First-principles data

LaAg3O4 (space group Pm-3n) | r2SCAN+D3(BJ) | volume of the conventional unit cell (Z = 2): 226.0 Å³ | volume per atom: 14.13 Å³
CuNiAl₂ (space group P4/mmm, tetragonal) | DFT (LDA) | volume of the unit cell (Z = 1): 47.16 Å³
Hg6Se4TeS (space group C222) | DFT (r2SCAN) | unit cell volume: 719.4 Å³ | number of atoms in the cell: 24
LiPtO₂ (space group C2/m, monoclinic) | DFT (r2SCAN) | unit cell volume: 170.1 Å³ | number of formula units Z: 4
Ti₃AlSi (space group Pm3̄m, cubic) | DFT (PBEsol) | volume of the unit cell (5 atoms): 94.10 Å³
CoPd₂Ni (space group Cm, monoclinic) | MACE-MPA-0 (machine-learned potential) | unit-cell volume: 106.9 Å³ | number of formula units Z: 2
zinc pyroarsenate (Zn₂As₂O₇) (space group C2/m, monoclinic) | DFT (PBE) | unit cell volume: 276.3 Å³ | number of atoms in the cell: 22
scheelite-type cesium perrhenate | DFT (r2SCAN) | unit-cell volume (Z = 4): 514.3 Å³
Cu₂Ni₂AgAuIn₄ (space group Cm, monoclinic) | DFT (r2SCAN) | unit cell volume: 348.1 Å³ | number of formula units Z: 2
KO₃Br (space group R3m, rhombohedral) | DFT (PBEsol) | unit-cell volume (hexagonal axes): 249.6 Å³ | number of atoms in the cell: 15
SnPbF4 (space group P4/mmm) | DFT (PBE) | cell volume (Z = 1): 103.3 Å³
Nb₂Cu (space group P4/nmm, tetragonal) | DFT (PBEsol) | unit cell volume (Z = 2): 94.17 Å³
CsCuMgS₂ (space group I4̄m2, tetragonal) | r2SCAN+rVV10 | conventional cell volume: 231.5 Å³ | number of atoms in the cell: 10
K₂ICl (space group P4/mmm, tetragonal) | DFT (PBEsol) | volume of the conventional unit cell (4 atoms): 148.9 Å³
α-molybdenum trichloride | rev-vdW-DF2 | conventional cell volume: 353.5 Å³ | number of atoms in the cell: 16
InGa₃Se₄ (space group R3m, rhombohedral) | rev-vdW-DF2 | unit-cell volume (hexagonal axes): 629.2 Å³ | number of formula units Z: 3
Na₂HgTe₂ (space group I4/mmm, tetragonal) | N12 | conventional cell volume: 366.4 Å³ | number of atoms in the cell: 10 | volume per atom: 36.64 Å³
LaSeF (space group R-3m) | DFT (r2SCAN) | cell volume (hexagonal axes): 454.8 Å³ | number of formula units Z: 6
GaSn2Sb (space group I-42d) | r2SCAN+rVV10 | unit cell volume (Z = 4): 509.4 Å³
HoRhSi₃ (space group I4mm, tetragonal) | DFT (r2SCAN) | unit-cell volume: 166.8 Å³ | number of atoms in the cell: 10
LaSH (space group P63/mmc) | DFT (PBEsol) | cell volume V: 103.9 Å³ | number of atoms in the cell: 6
GaAlInN₃ (space group Cc, monoclinic) | MACE-MPA-0+D3(BJ) (machine-learned potential) | volume of the conventional unit cell: 294.1 Å³ | number of formula units Z: 4
Ba₂Pt₆InGe (space group C2/m, monoclinic) | DFT (r2SCAN) | volume of the unit cell (20 atoms): 459.6 Å³
Sc₂CdGa₃ (space group P3m1, trigonal) | hybrid DFT (HSE06) | unit cell volume (6 atoms): 113.3 Å³ | volume per atom: 18.88 Å³